DFT results

* full-Heusler ScNi2In: PBEsol (remark: without LO-TO splitting) highest-frequency Γ mode without LO–TO splitting 247 1/cm
* CdHgS2 in R3m, (11-20) surface, 6.2 Å film: HSE06@PBE theoretical minimum direct band gap 2.168 eV
* KNa2Sb in Fm-3m, No. 225, P = 6 GPa: PBEsol min. optical phonon freq. at Γ (imag. as negative) 133.6 1/cm, average κL at room temperature 4.399 W/(m·K), direction-averaged lattice contribution to the thermal conductivity at room temperature with every element isotopically pure 4.418 W/(m·K)
* Pt2Ge in I4/mmm, No. 139: r²SCAN net magnetic moment μ 0.00 μ_B/atom